formula, space group, system, theory, γel [mJ/(mol K²)]
CaNbO₃ (calcium niobium oxide), "Pm3̄m, cubic", keeping the CaVO₃ lattice, PBEsol+DMFT, 2.885
MoV₂S₆ (molybdenum vanadium sulfide), "R3̄, rhombohedral", +2.4% uniaxial deformation along [112̄0], PBEsol+DMFT, 23.031
BaVS3, Cmc21, -, PBEsol+DMFT, 26.865
PdRu₅Ge₃ (palladium ruthenium germanide), "Amm2, orthorhombic", -, PBEsol+DMFT, 24.768
CrPt₅ intermetallic, "P4/mmm, tetragonal", +1% equibiaxial strain in (001), PBEsol+DMFT, 29.928
ScPdIn2, Cmcm, -, PBEsol+DMFT, 4.072
PdO2F5, P1, -1.2% uniaxial strain along [001], PBEsol+DMFT, 35.784
W₃TiS₈ (tungsten titanium sulfide), "P6̄m2, hexagonal", -, PBEsol+DMFT, 3.26
PtPdIn intermetallic, "C2/m, monoclinic", sheared by +5.4% between the [010] and [001] axes, PBEsol+DMFT, 2.265
MgNb2O5, Cmcm, -, PBEsol+DMFT, 5.016
Hf3Zr2RuN6, P3m1, -, PBEsol+DMFT, 10.57
BaNi₂Si (barium nickel silicide), "Pmmn, orthorhombic", "(100) slab, slab thickness = 8.0 Å", PBEsol+DMFT, 9.476
Nb₂MoPt intermetallic, "Fm3̄m, cubic", -, PBEsol+DMFT, 14.880
RhPdAs (rhodium palladium arsenide), -, "(100) surface slab, ~8 Å thick, indexed on the ordered crystal's axes, outermost Rh replaced by Ir", PBEsol+DMFT, 3.021
Rh₃Co₃Ru₂ intermetallic, "P2/m, monoclinic", -, PBEsol+DMFT, 62.400
V2TiWS8, Pmm2, -, PBEsol+DMFT, 36.37